LDA run on Sc2YN3 (I4/mmm) finished: unit cell volume = 144.0 Å³, number of formula units Z = 2
r2SCAN-L run on AgAu2InSb2 (P-4m2) finished: unit cell volume (6 atoms) = 146.3 Å³
PBE run on C3O8Sn (C2) finished: unit cell volume (24 atoms) = 237.3 Å³
r2SCAN run on Hf3Ni5 (Cmcm) finished: unit cell volume = 459.5 Å³, number of atoms in the cell = 32, volume per atom = 14.36 Å³